According to r2SCAN meta-GGA, Mg7 Y1 in I4/mmm has an interband ε2 (0.5 eV) of 91, an interband ε2 (0.75 eV) of 49, an interband ε2 (1 eV) of 29, an interband ε2 (1.25 eV) of 35, an interband ε2 (1.5 eV) of 41 and an interband ε2 (2 eV) of 19.
At the r2SCAN meta-GGA level, Ag1 Au1 Mg2 in Fm-3m shows an interband ε2 (3 eV) of 3.5 and an interband ε2 (5 eV) of 3.9.
According to r2SCAN meta-GGA, Sr2Pd6P in C2/m has an interband ε2 (3 eV) of 11 and an interband ε2 (5 eV) of 5.4.
According to r2SCAN meta-GGA, Ag2 Ca1 S4 Te1 in Imma has an interband ε2 (0.5 eV) of 5.3, an interband ε2 (0.75 eV) of 6.6, an interband ε2 (1 eV) of 9.1, an interband ε2 (1.25 eV) of 15, an interband ε2 (1.5 eV) of 16 and an interband ε2 (2 eV) of 14.
According to r2SCAN meta-GGA, Ag1 Sc3 in Imma has an interband ε2 (3 eV) of 11 and an interband ε2 (5 eV) of 3.8.
At the r²SCAN+rVV10 level, Bi3 In4 Pb1 in I4/mcm shows an interband ε2 (3 eV) of 9.7 and an interband ε2 (5 eV) of 2.6.
At the r2SCAN meta-GGA level, Cu2 Pd5 Y2 Zn1 in P4/mbm shows an interband ε2 (0.5 eV) of 76, an interband ε2 (0.75 eV) of 54, an interband ε2 (1 eV) of 39, an interband ε2 (1.25 eV) of 31, an interband ε2 (1.5 eV) of 31 and an interband ε2 (2 eV) of 22.
At the r2SCAN meta-GGA level, Hf5 Sn3 in P63/mcm shows an interband ε2 (3 eV) of 13 and an interband ε2 (5 eV) of 9.7.
At the r2SCAN meta-GGA level, SrPtGaGe2 in I-4m2 shows an interband ε2 (3 eV) of 13 and an interband ε2 (5 eV) of 8.9.
At the r2SCAN meta-GGA level, Al3 Si4 Y2 in Cmce shows an interband ε2 (0.5 eV) of 61, an interband ε2 (0.75 eV) of 54, an interband ε2 (1 eV) of 48, an interband ε2 (1.25 eV) of 42, an interband ε2 (1.5 eV) of 40 and an interband ε2 (2 eV) of 38.
At the r2SCAN meta-GGA level, Au1 In1 Sr1 in P-62m shows an interband ε2 (3 eV) of 6.8 and an interband ε2 (5 eV) of 5.2.
At the r2SCAN meta-GGA level, Ta5NbMo6 in Immm shows an interband ε2 (3 eV) of 20 and an interband ε2 (5 eV) of 19.
According to r2SCAN meta-GGA, S3 Sc6 Se2 Si1 in C2/m has an interband ε2 (3 eV) of 7.2 and an interband ε2 (5 eV) of 6.5.
According to r2SCAN meta-GGA, Pd15 Y4 Zr1 in P4/mmm has an interband ε2 (3 eV) of 22 and an interband ε2 (5 eV) of 10.
According to r2SCAN meta-GGA, B6 Ir12 Sr1 in R-3m has an interband ε2 (3 eV) of 17 and an interband ε2 (5 eV) of 9.1.
At the r2SCAN meta-GGA level, Cu3 Mg1 Si2 in Immm shows an interband ε2 (3 eV) of 21 and an interband ε2 (5 eV) of 6.0.
At the r2SCAN meta-GGA level, Pt9 Y2 Zr1 in P4/mmm shows an interband ε2 (0.5 eV) of 13, an interband ε2 (0.75 eV) of 14, an interband ε2 (1 eV) of 10, an interband ε2 (1.25 eV) of 21, an interband ε2 (1.5 eV) of 16 and an interband ε2 (2 eV) of 31.
At the r2SCAN meta-GGA level, Al10 La1 Rh2 in Cmcm shows an interband ε2 (3 eV) of 19 and an interband ε2 (5 eV) of 9.4.
According to r2SCAN meta-GGA, Ag1 Ni2 Sc2 in P4/mbm has an interband ε2 (0.5 eV) of 73, an interband ε2 (0.75 eV) of 48, an interband ε2 (1 eV) of 39, an interband ε2 (1.25 eV) of 29, an interband ε2 (1.5 eV) of 20 and an interband ε2 (2 eV) of 16.
According to r2SCAN meta-GGA, Ga16 Rh7 Sc6 in Fm-3m has an interband ε2 (3 eV) of 11 and an interband ε2 (5 eV) of 11.
According to r2SCAN meta-GGA, Ga2 Pt1 Sc2 in P4/mbm has an interband ε2 (0.5 eV) of 32, an interband ε2 (0.75 eV) of 33, an interband ε2 (1 eV) of 36, an interband ε2 (1.25 eV) of 18, an interband ε2 (1.5 eV) of 14 and an interband ε2 (2 eV) of 16.
At the r2SCAN meta-GGA level, Ag1 Hg1 Sr2 in Amm2 shows an interband ε2 (3 eV) of 4.7 and an interband ε2 (5 eV) of 2.8.
According to r2SCAN meta-GGA, Al1 Ti5 in P-62m has an interband ε2 (3 eV) of 15 and an interband ε2 (5 eV) of 5.5.
At the r2SCAN meta-GGA level, Ag3 Ga1 Sr4 in Pmm2 shows an interband ε2 (0.5 eV) of 82, an interband ε2 (0.75 eV) of 44, an interband ε2 (1 eV) of 26, an interband ε2 (1.25 eV) of 19, an interband ε2 (1.5 eV) of 14 and an interband ε2 (2 eV) of 9.0.